Calculated properties

We ran HSE06, as a correction to r2SCAN+rVV10 on the (010) surface of ScInS3 [Cmc21] and found that its surface ionisation energy (IE) of the most stable crystal face calculated with HSE06 is 6.73 eV and its E_vac − EC (HSE06) is 4.13 eV.